Calculated properties

At the r2SCAN+rVV10 with HSE06 band edges level, the point defect V_Te in beta-gallium telluride shows a number of singly occupied orbitals in the 0 charge state of 0.00, a number of singly occupied orbitals in the -1 charge state of 1 and a number of singly occupied orbitals in the -2 charge state of 0.00.
At the DFT (r2SCAN) level, RhPt3Si4 in Pm shows a Rh 4d projected DOS at the Fermi level (states/eV per Rh atom) of 0.30, a Pt 5d projected DOS at the Fermi level (states/eV per Pt atom) of 0.19 and a Si 3p projected DOS at the Fermi level (states/eV per Si atom) of 0.15.
At the r2SCAN+rVV10 level, the (10-11) Y4Se2S surface in No. 166 (terminated by a half layer of S over Y) shows a surface energy per unit area of 1.17 J/m2.
According to DFT (r2SCAN), SrScSi in P4/nmm (remark: metallic, and in good metals electrons carry most of the heat) has a K/G of 1.38, a longitudinal wave velocity of 5.23 km/s, a transverse speed of sound of 3.18 km/s, an average sound velocity of 3.51 km/s, a Debye temp. of 347 K and a κ_L,min of 0.71 W/(m·K).
At the DFT (r2SCAN) level, W2Sr3O9 in No. 167 shows an electron band mass of 4.20 m_0.
According to DFT (r2SCAN), AlGaCdS4 in No. 82 has an electron band mass of 0.27 m_0.
At the DFT (r2SCAN) level, Cr2PdBaO8 in No. 147 shows an E_above_hull of 40 meV atom⁻¹, a cohesive energy (E_coh) of 4.90 eV per atom and a volumetric mass density of 4.42 g cm⁻³.
According to PBEsol+DMFT, TiAgZnAl in F-43m has a largest lasting magnetic moment of any d shell in the paramagnetic regime of 0.375 μ_B, a largest instantaneous d-electron local moment of 1.747 μ_B and a quasiparticle mass enhancement 1/Z of 1.303.
According to r2SCAN+rVV10 with HSE06 band edges, Pm-3m HfIr3(110) on Fd-3m MgAl2O4(110) (remark: this method failed a lab check: a barrier's change between two metals on one substrate) has a Schottky barrier to the conduction band of 3.43 eV and a Schottky barrier to the valence band of 3.84 eV.
According to DFT (r2SCAN), La3Ru4Ge4 in I-43m has a G-modulus of 43.9 GPa, an elastic modulus of 118 GPa, a Poisson's ratio (μ) of 0.35, a volumetric mass density of 8.20 g cm⁻³, a bulk modulus (K) of 129 GPa and a universal anisotropy index (5G_V/G_R + K_V/K_R − 6) of 0.03.
At the DFT (r2SCAN) level, NiCrCaP2 in No. 119 shows an unscreened Drude plasma energy of 2.85 eV, a lowest of the three principal unscreened plasma energies of 2.78 eV, a position of the lowest plasmon resonance of 17.93 eV, a solar absorptivity of the opaque material of 55 %, a daylight transmittance of a 10 nm film of 32 % and a hyperbolic window width of 0.00 eV.
At the DFT (r2SCAN) level, Zn3LaP3 in No. 176 shows a G-modulus of 31.8 GPa, an elastic modulus of 81.5 GPa, a Poisson's ratio (μ) of 0.28, a volumetric mass density of 4.52 g cm⁻³, a bulk modulus (K) of 55.9 GPa and a universal anisotropy index (5G_V/G_R + K_V/K_R − 6) of 2.1.